## CaCuGe2Pt [I-4m2], sodium substituting for calcium, substituted fraction x = 1/5
HSE06 results
density of states within about 0.4 eV of the Fermi level: 0.351 states/eV per atom

## rhombohedral LaAlO3(11-20) with a tetragonal CuGaS2(110) overlayer
r2SCAN+rVV10 results
work of separation: 1.34 J/m²
shortest distance across: 1.88 Å
interface dipole: 1.40 eV

## Mg2N6Ta3Zr [C2/m]
r2SCAN results
absorption of a small sphere in water (400 to 700 nm): 27 μm²/μm³
absorption of a small sphere in water (700 to 1350 nm): 6.0 μm²/μm³

## PtInTe4 [C2/m]
r2SCAN+rVV10 results
plasma frequency: 3.55 eV
rms Fermi velocity: 5.90 ×10⁵ m/s
resistivity times mean free path: 24.1 ×10⁻¹⁶ Ω m²
lowest plasma frequency: 3.29 eV
highest plasma frequency: 3.98 eV
resistivity times mean free path along best axis: 19.9 ×10⁻¹⁶ Ω m²

## Au2IrZn3 [Cmmm], Mössbauer signal from 193Ir nuclei
r2SCAN results
isomer shift against Ir metal (Ir): -0.98 mm/s

## LuNbO8Si2 [I-4], neutral missing oxygen atom (site 1 of 2), supercell size: 60 atoms, reference: pure elements
r2SCAN results
formation energy: 5.88 eV

## Al16CaCo7O32 [P-43m]
r2SCAN+U results
formation energy: -2.89 eV per atom

## BiCoO6Ru [P312], absolute temperature 600 K
r2SCAN+U results
remark: metallic, and in good metals electrons carry most of the heat; the lattice part leaves out scattering by electrons, so may be too high
lattice thermal conductivity (a): 2.8 W/(m K)
lattice thermal conductivity (b): 2.8 W/(m K)
lattice thermal conductivity (c): 2.1 W/(m K)

## TmFeO3 [Pnma], at 300 K
r2SCAN+U results
median free path (heat carriers): 51 nm
median speed (heat carriers): 2.9 km/s
median lifetime (heat carriers): 14 ps

## AgAl5BaNi [C2/m], -1.5% axial strain in the [010] direction
r2SCAN results
volume: 19.3 Å³ per atom

## Sc2Co3Si5 [C2/c]
r2SCAN results
density: 5.00 g/cm³
energy above competing phases: -3 meV/atom
states at Fermi level: 0.34 per eV per atom

## C12CsHf16Sb8 [P-3m1]
r2SCAN+rVV10 results
calculated band gap: 0.00 eV

## Al2Cl8GaRb [R-3]
r2SCAN+rVV10 shifted to the HSE06 gap results
refractive index at long wavelengths: 1.71
electronic permittivity: 2.94
refractive index at 589 nm: 1.74
birefringence at long wavelengths: 0.005
birefringence at 589 nm: 0.005
Abbe number: 34

## Eu(H2PO4)2·H2O [P-1]
r2SCAN+rVV10 results
site moments (Eu): 6.76 μB

## Pt2HfAl [P63/mmc]
r2SCAN results
remark: metallic, and in good metals electrons carry most of the heat
bulk over shear modulus: 2.50
longitudinal sound speed: 4.58 km/s
transverse sound speed: 2.34 km/s
mean sound speed: 2.62 km/s
Debye temperature: 304 K
minimum lattice thermal conductivity: 0.78 W/(m K)

## sodium azide [R-3m], input structure in space group R3m
WC results
calculated band gap: 4.07 eV